DFT results

tetragonal TbBi2O4Br (001) surface (space group P4/mmm), terminated by a half layer of Br over Bi
functional: r2SCAN meta-GGA
Br surface-atom displacement along the outward normal, referenced to the slab center: -0.28 angstrom

rhombohedral C12H12CrO6 (space group R3)
functional: r²SCAN+rVV10
pressure derivative of the band gap: 31.8 meV/GPa
theoretical band-gap deformation potential dE_g/d ln V: -0.44 eV
theoretical dE_g^dir/d ln V: -0.52 eV
bulk modulus (K): 13.8 GPa